Calculated properties

SrCu₂P₄ (I4/mmm, No. 139) by DFT (r2SCAN) => conventional cell volume (14 atoms) 257.9 Å³
AuGaTe2 (I-42d) by DFT (r2SCAN) => unit-cell volume (16 atoms) 481.1 Å³, volume per atom 30.07 Å³